First-principles data

| Formula | Symmetry | Method | Result |
|---|---|---|---|
| hexagonal BeS | P6₃mc | DFT-r2SCAN | maximum phonon wavenumber 673 cm^-1; frequency of the highest longitudinal optical (LO) mode at the Γ point 673 cm^-1; first moment of the normalized phonon density of states 405 cm^-1; θ_D (from mean phonon frequency) 778 K; maximum phonon gap width Δω_max 125 cm^-1; zero-point energy 75.4 meV/atom |
| PaRuZn2 | P21/m | DFT-r2SCAN | volume-specific absorption cross-section σ_abs/V of a small sphere in H₂O (400–700 nm) 12 μm²/μm³; volume-specific absorption cross-section σ_abs/V of a small sphere in H₂O (700–1350 nm) 3.3 μm²/μm³ |